Crystal  Symmetry  System  Theory  Remark  Result
RhLiNa₂H₆  Fm3̄m  -  DFT (LDA)  -  bulk modulus B0 47 GPa
Mn₂Sr₂O₅  Cmmm  -  r2SCAN+U  -  magnetization M 0.0 μB/atom
Mo₂V₁₂SiGe  Fm3̄  -  DFT (PBEsol)  -  atomic volume 13 Å³ per atom
GaAg₂NaF₆  P2₁/c  -  DFT (r2SCAN)  -  energy above the convex hull 0.0 meV atom⁻¹; cohesive energy 3.77 eV per atom; theoretical density 5.43 g/cc
Ba2HfTiO6  P4mm  -  DFT (r2SCAN)  -  vibrational free energy F_vib at T = 50 K 56 meV atom⁻¹; vibrational free energy F_vib at T = 100 K 54 meV atom⁻¹; vibrational free energy F_vib at T = 200 K 42 meV atom⁻¹; vibrational free energy F_vib at T = 298 K 22 meV atom⁻¹; vibrational free energy F_vib at T = 600 K -77 meV atom⁻¹; vibrational free energy F_vib at T = 1000 K -266 meV atom⁻¹
CdCaBaSb₂  Cmc2₁  at 300 K  r2SCAN+rVV10  -  phonon frequency below which 50% of the heat is carried 36 1/cm; phonon frequency below which 90% of the heat is carried 98 1/cm
ordered CdS₀.₂Te₀.₈  I4̄  -  DFT (LDA)  without LO-TO splitting  maximum zone-center phonon frequency (no LO-TO splitting) 267 1/cm
LaAuZn2Ga  Imm2  -  DFT (r2SCAN)  -  ħω_p 5.12 eV; Fermi-surface rms average of vF 6.04 ×10⁵ m/s; interconnect figure of merit ρλ 12.6 ×10⁻¹⁶ Ω m²; ωp,min 5.07 eV; highest plasma frequency ωp in any direction 5.15 eV; ρλ along the most favorable axis 12.2 ×10⁻¹⁶ Ω m²